| compound | symmetry | method | R(450 nm) [%] | R(550 nm) [%] | R(633 nm) [%] | R(650 nm) [%] |
|---|---|---|---|---|---|---|
| Ag$_4$Ga$_2$Zn$_5$ | P2/m | r2SCAN | 75 | 77 | 77 | 77 |
| LaMg$_2$SiSn | I4mm | r2SCAN | 48 | 50 | 54 | 54 |
| Rh3Zn5 | Cmmm | r2SCAN | 51 | 57 | 58 | 58 |
| Mo$_5$Ta$_4$V | P4/mmm | r2SCAN | 53 | 52 | 54 | 56 |
| SrCaAg | I4mm | r2SCAN | 47 | 72 | 77 | 77 |
| AlMgSc$_6$ | P4/mmm | r2SCAN | 41 | 51 | 59 | 59 |
| Al$_2$NOY$_6$ | Fm$\bar{3}$m | r2SCAN | 60 | 56 | 62 | 61 |
| BaCa$_2$CuMg | P4/mmm | r2SCAN | 44 | 59 | 60 | 61 |
| AlIrMg$_2$ | P6$_3$/mmc | r2SCAN | 56 | 47 | 40 | 39 |
| I$_5$La$_4$S | C2/m | r2SCAN+rVV10 | 13 | 24 | 33 | 36 |
| CuNbZr | P4/nmm | r2SCAN | 54 | 55 | 57 | 56 |
| GaMgRh$_4$Sc$_2$ | R$\bar{3}$m | r2SCAN | 45 | 42 | 57 | 58 |
| Au$_6$BaGe$_3$ | R3 | r2SCAN | 57 | 59 | 59 | 58 |
| Ga$_2$La$_7$Ru$_2$ | Imm2 | r2SCAN | 58 | 59 | 59 | 59 |
| Ga$_5$In$_2$ | C2/m | r2SCAN | 84 | 84 | 83 | 83 |
| CuRh$_9$Ta$_2$ | P4/mmm | r2SCAN | 63 | 61 | 65 | 65 |
| Nb$_2$PdSn | P2$_1$/m | r2SCAN | 54 | 58 | 61 | 61 |
| BCuNi$_2$ | C2/m | r2SCAN | 50 | 60 | 65 | 66 |
| Y2RuPd | P4/mmm | r2SCAN | 46 | 49 | 46 | 46 |
| AuScZn$_2$ | F$\bar{4}$3m | r2SCAN | 45 | 47 | 62 | 66 |
| Ag$_2$AlPd$_8$ | C2/m | r2SCAN | 57 | 62 | 65 | 65 |
| PdY$_2$Zn$_7$ | P$\bar{4}$m2 | r2SCAN | 40 | 66 | 75 | 76 |
| LaAgAuAl2 | I-4m2 | r2SCAN | 51 | 51 | 55 | 57 |
| PdSb$_2$Sr$_2$ | C2/m | r2SCAN+rVV10 | 41 | 39 | 41 | 41 |
| PdTa$_4$W$_3$ | Pmmm | r2SCAN | 53 | 60 | 63 | 63 |
| Fe$_2$O$_4$Tm | C2/m | r2SCAN+U | 12 | 11 | 12 | 12 |
| AmP | Fm-3m | r2SCAN | 28 | 28 | 36 | 37 |
| As$_2$CaNi$_4$ | P4$_2$/mnm | r2SCAN | 47 | 52 | 52 | 53 |
| Al$_5$Rh$_2$Y | Immm | r2SCAN | 55 | 57 | 56 | 57 |
| MoNbPtRh | Pmmm | r2SCAN | 62 | 65 | 62 | 61 |
| InNTi$_2$ | R$\bar{3}$m | r2SCAN | 52 | 55 | 51 | 52 |
| CsNiS$_3$Ta | P2$_1$/m | r2SCAN | 25 | 29 | 27 | 28 |